{"compound": "BaIrO6Si", "space_group": "P312, trigonal", "method": "DFT (PBEsol)", "remark": "doubtful", "volume of the unit cell [Å³]": 123.2, "number of atoms in the cell": 9}
{"compound": "B6Ni12Zr", "space_group": "R-3m, rhombohedral", "method": "DFT (PBE)", "volume of the unit cell (hexagonal axes, 57 atoms) [Å³]": 563.7}
{"compound": "IrSc3Zr", "space_group": "C2/m, monoclinic", "method": "r2SCAN meta-GGA", "volume of the unit cell [Å³]": 421.6, "number of formula units Z": 4, "volume per atom [Å³]": 21.08}
{"compound": "Al5IrNb2", "space_group": "C2/m, monoclinic", "method": "PET-OMat-S (machine-learned potential)", "volume of the unit cell (Z = 2) [Å³]": 258.6}